Crystal	Space group	System	Functional	Maximum power factor divided by relaxation time at room temperature [×10¹⁰ W/(m K² s)]	Maximum power factor divided by relaxation time at 600 K [×10¹⁰ W/(m K² s)]	Maximum power factor divided by relaxation time at 900 K [×10¹⁰ W/(m K² s)]
Ho1 Pt1 Sb1	F-43m, No. 216	hole carriers	HSE	9.9	26	46